Computed values

When Y3Mg [Pm-3m] is calculated with AM05, the unit cell volume (4 atoms) is 116.3 Å³.
We ran GGA-PBE on BeMgSiO4 [#82] and found that its unit cell volume (14 atoms) is 147.3 Å³.
When TiVO4 [Cmmm] is calculated with GGA-PBEsol, the unit cell volume (12 atoms) is 120.5 Å³.
When CsSmO2 [P63/mmc] is calculated with r²SCAN, the unit cell volume is 156.2 Å³ and the number of formula units Z is 2.
We ran GGA-PBEsol on Ga2CdPdSr [#129] and found that its unit cell volume is 211.6 Å³, its number of formula units Z is 2 and its volume per atom is 21.16 Å³.
When IrTiSr [#129] is calculated with PET-OMAD-S (machine-learned potential) (remark: doubtful: it relaxed to a cell whose proportions differ from the given one's by over 8%), the unit cell volume (Z = 2) is 143.6 Å³.
When Li3AlSiO7C [#11] is calculated with HSE, the unit cell volume (Z = 2) is 248.6 Å³.
When NiCoSi2 [#26] is calculated with GGA-PBE, the unit cell volume is 95.69 Å³ and the number of atoms in the cell is 8.
We ran rSCAN on Bi4Mg4CaBa [#10] and found that its unit cell volume (10 atoms) is 323.3 Å³.
We ran rev-vdW-DF2 on TiHfC [#216] and found that its unit cell volume is 714.2 Å³ and its number of atoms in the cell is 48.
When WSnLiCs4O3F9 [#160] is calculated with r²SCAN, the unit cell volume (hexagonal axes) is 1047 Å³ and the number of atoms in the cell is 57.
When MgYSe2 [#160] is calculated with r²SCAN, the unit cell volume (hexagonal axes, 12 atoms) is 270.8 Å³.